DFT results

Sb(SO4)Cl (P-1); r²SCAN+rVV10; net magnetic moment: 0.0 μB/atom
Ba3BeO3Te (P6_3/mmc, #194); DFT (r2SCAN); net magnetic moment: 0.0 μB/atom
SrInON (R3m, #160); DFT (r2SCAN); net magnetic moment: 0.0 μB/atom
TaV3C4 (I4/mmm, #139); DFT (r2SCAN); net magnetic moment: 0.0 μB/atom